Computed values

When TiTa2Ge2Si4 (C222) is calculated with GGA-PBEsol, the formation energy is -0.54 eV/atom.